Calculated properties

Q: What does HSE06 + spin-orbit coupling give for electrons in TeO2 in Ima2?
A: The largest ratio of power factor to scattering time at 300 K is 13 ×10¹⁰ W/(m K² s), the largest ratio of power factor to scattering time at 600 K is 31 ×10¹⁰ W/(m K² s) and the largest ratio of power factor to scattering time at 900 K is 49 ×10¹⁰ W/(m K² s).

Task: estimate the r2SCAN + spin-orbit coupling result for conduction electrons in CuScTe2 in C2/m (remark: The undoped crystal's own electrons and holes change the coefficient by 10 μV/K or more up to 10¹⁹ per cm³ at 300 K, up to 10²⁰ at 600 K and up to 10²⁰ at 900 K, and the second set's often at heavier doping and lower temperature too. Those values, of which some even have their sign reversed, hang on the gap, and on giving electrons and holes the same relaxation time. r2SCAN usually makes a gap too narrow. HSE06 gives these bands a gap of 0.48 eV).
Answer: maximum power factor divided by relaxation time at 300 K with a Seebeck coefficient magnitude of at least 100 μV/K 11 ×10¹⁰ W/(m K² s)

Q: What does HSE06 + spin-orbit coupling give for holes in BaHI in P4/nmm?
A: The largest ratio of power factor to scattering time at 300 K is 5.6 ×10¹⁰ W/(m K² s), the largest ratio of power factor to scattering time at 600 K is 16 ×10¹⁰ W/(m K² s) and the largest ratio of power factor to scattering time at 900 K is 27 ×10¹⁰ W/(m K² s).

Q: What does HSE06 + spin-orbit coupling give for electrons in BaTiO3 in Amm2?
A: The maximum power factor divided by relaxation time at 300 K with a Seebeck coefficient magnitude of at least 100 μV/K is 11 ×10¹⁰ W/(m K² s).